Simulation summary

Ba₃MgNb₂O₉(0001)/ScAlN₂(100) [wurtzite (11-20)] junction | r²SCAN+rVV10 with HSE06 band edges | valence band offset E_v(Ba₃MgNb₂O₉) − E_v(ScAlN₂): -1.11 eV | conduction band offset E_c(Ba₃MgNb₂O₉) − E_c(ScAlN₂): -1.06 eV
Pd1 Sc3 Zn2 [#164] | r2SCAN | elastic modulus c11: 163 GPa | elastic modulus c12: 67.7 GPa | elastic modulus c13: 52.0 GPa | elastic modulus c33: 175 GPa | elastic modulus c44: 39.5 GPa | elastic modulus c14: 15.5 GPa
Ge1 Si1 Ti2 Zr2 [#99] | r2SCAN | B_0: 132 GPa
C12H12Cu2N8 [P21/c] | r²SCAN+rVV10 | mean atoms-in-molecules (AIM) basin volume for Cu: 13.8 Å3 | mean atoms-in-molecules (AIM) basin volume for C: 8.3 Å3 | mean atoms-in-molecules (AIM) basin volume for N: 16.8 Å3 | mean atoms-in-molecules (AIM) basin volume for H: 6.1 Å3
Al1 Pt5 Sn1 [#123] | r2SCAN | density of states at the Fermi level with spin-orbit coupling: 0.45 per eV per atom
GaAl4As2Sb3 [I-4m2], -1.5% biaxial strain in the (001) plane, other dimensions held | AK13 | computed VBM–CBM gap: 1.73 eV
Hf₀.₉Ti₀.₁S₃ [#11], random solid solution | HSE06 | computed VBM–CBM gap: 1.87 eV
D019 Fe₃Sn [#194], uniaxial strain ε = +1% along [11̄00] | r2SCAN | lowest zone-centre optic mode frequency (negative when imaginary): 99.69 cm-1
SbAs [R-3m] | r²SCAN+rVV10 | main component V_zz of the EFG tensor at Sb: -9.94 ×10²¹ V/m² | η of the EFG at Sb: 0.00 | modulus of the antimony nuclear quadrupole coupling e²Qq/h: 131 MHz | highest Sb NQR frequency: 39.2 MHz | main component V_zz of the EFG tensor at As: -3.99 ×10²¹ V/m² | η of the EFG at As: 0.00
Co3 Sn4 [#166] | r2SCAN | atomic volume: 17.0 Å³/atom
dihafnium silicide (Hf₂Si) [#140], biaxially strained by +2.4% in the (001) plane, cell otherwise fixed | LDA | density of states within about 0.2 eV of the Fermi energy: 0.399 states/eV per atom | strain-induced change in total energy: 22.67 meV per atom | mean in-plane stress σ_∥ (positive = tensile): 8.190 GPa
I1 O1 Tl3 [#194] | r²SCAN+rVV10 | energy above the hull (EAH): 0.0 meV per atom | crystal binding energy relative to isolated atoms: 2.98 eV/atom | theoretical density: 8.80 g/cm^3 | formation enthalpy with spin-orbit coupling: -0.623 eV/atom
V6FeAl [Pm-3] | r2SCAN | shortest V–V bond length: 2.29 Å | V–Fe nearest-neighbor distance: 2.62 Å | V–Al nearest-neighbor distance: 2.65 Å
Hg3 Y1 [#194] | PBEsol+SOC | temperature coefficient of resistivity at 300 K: 0.34 % per K | resistivity ρ at T = 77 K: 7.5 μΩ-cm | resistivity of a 8 nm nanowire along the most favorable of the three axes at 300 K: 47 μΩ-cm | current-weighted electron mean free path at 300 K: 4.7 nm | Drude relaxation time at 300 K: 6.4 fs | electronic contribution to the thermal conductivity at 300 K (Wiedemann–Franz law): 22 W m-1 K-1
Ca2 Cu2 Mg1 [#15], (0 1 0) slab | r2SCAN | E_surf: 0.78 J/m2
Cs1 S3 Si1 [#2], uniaxial strain ε = -0.75% along [100] | r2SCAN | strain-induced change in total energy: 0.404 meV per atom | uniaxial normal stress (compression negative): -0.603 GPa
Al5 Co4 Si1 [#156], (112̄0) slab | r2SCAN | work function: 4.67 eV
In4 Si1 Ti5 [#123] | OFR2 | density of states within about 0.2 eV of the Fermi energy: 0.713 states/eV per atom
Ag1 Cl4 H2 Rb1 [#23] | HSE06 | computed VBM–CBM gap: 4.80 eV
Se1 Te3 Zn4 [#215] | r²SCAN and r²SCAN+rVV10 | highest infrared-active longitudinal optical mode frequency: 218 cm-1
Hf1 Ni4 Sb4 Ti2 [#121] | r2SCAN | c_V(298 K): 0.256 J g⁻¹ K⁻¹
Ag2 Al1 Ca1 [#166] | r2SCAN | main component V_zz of the EFG tensor at Al: 2.94 ×10²¹ V/m² | η of the EFG at Al: 0.00 | modulus of the aluminum nuclear quadrupole coupling e²Qq/h: 10.4 MHz | highest Al NQR frequency: 3.13 MHz
Ca3Al2As4 [C2/c], Si on Al's site | r²SCAN with HSE06 band edges | number of unpaired electrons in the +1 charge state: 0.00 | number of unpaired electrons in the 0 charge state: 1 | number of unpaired electrons in the -1 charge state: 0.00
Rb2CaCdBr6 [P21/c] | HSE06 | computed VBM–CBM gap: 4.56 eV
Br5 Cd1 K1 Zn1 [#15] | r²SCAN+rVV10 | ΔE_f: -1.26 eV/atom
hexagonal holmium(III) hydroxide | r2SCAN (remark: without LO-TO splitting) | highest phonon wavenumber at q = 0 (without LO–TO splitting): 3798 cm-1
Sc1 Si2 Y1 [#38] | r2SCAN | theoretical density: 3.948 g/cm^3 | nearest-neighbor distance averaged over all atoms: 2.661 Å | unit-cell parameter a: 3.754 Å | cell parameter along the b axis: 4.151 Å | c-axis lattice parameter: 10.26 Å | average Si-site bond length (9 nearest neighbors): 2.821 Å
C5H4O3N2 [Cmc21] | r²SCAN+rVV10 shifted to the HSE06 gap | a-axis refractive index at 589 nm: 1.47 | real part of the refractive index for E ∥ b at 589 nm: 2.10 | refractive index n_c at 589 nm: 1.88
GeSe(100)/BeAl₂O₄(100) stack | r²SCAN+rVV10 | work of separation W_sep: 1.10 J/m2 | closest atomic contact across the interface: 2.06 Å | dipole-induced potential shift at the interface: 0.248 eV
AlBN2 [R3m], +1.6% uniaxial strain along [0001] | LDA | atomic volume: 8.1 Å³/atom
Ca4Ru6O19 [I23] | r2SCAN | modulus of the ruthenium nuclear quadrupole coupling e²Qq/h: 54.9 MHz | highest Ru NQR frequency: 16.3 MHz
CsCoS2 [R3m] | PBEsol+DMFT | computed VBM–CBM gap: 0.80 eV